DFT results

- MnBrCl (space group No. 62): r²SCAN+U density 3.76 g/cm³, energy above competing phases 15 meV/atom